Computed values

Formula, Symmetry, Case, Method, Result
lithium hexafluoroarsenate (LiAsF₆), R3̄, -, DFT-r2SCAN, ρ 3.53 g/cm³; E_compound − E_competing phases -133 meV/atom; cohesive energy (E_coh) 3.80 eV/atom
Ba₂SbTe, I4₁/amd, no spin, DFT-r2SCAN, ρ 4.65 g/cm³; cohesive energy (E_coh) 3.72 eV/atom
Pa₂Ag, R3̄m, -, optB86b-vdW, ρ 13.70 g/cm³; D(EF) 1.801 per eV per atom
K₃Au₅Tl, Imma, -, DFT-PBE, ρ 8.75 g/cm³; E_compound − E_competing phases 0 meV/atom; cohesive energy (E_coh) 2.50 eV/atom; D(EF) 0.296 per eV per atom